First-principles data

Within r²SCAN, Be23Ti6 in #225 is found to have a Ti 3d partial density of states at the Fermi level per eV per Ti atom of 0.90. SrAu4Ga2Sn in R-3m was studied in r²SCAN, where its unscreened plasma frequency equals 5.54 eV, its rms Fermi velocity ⟨v_F²⟩^(1/2) equals 9.76 ×10⁵ m/s, its ρ_0 × λ equals 16.3 ×10⁻¹⁶ Ω m², its minimum plasma energy ħω_p equals 2.14 eV, its maximum plasma frequency equals 6.61 eV and its best-axis ρλ equals 11.7 ×10⁻¹⁶ Ω m². EuHfAs2O8 in #5 was studied in HSE, where its calculated minimum vertical gap between the valence and conduction bands equals 2.17 eV. ZnTeO4 in #13 was studied in r²SCAN, where its ⟨d⟩ from the Te site to its 6 NNs equals 1.949 Å.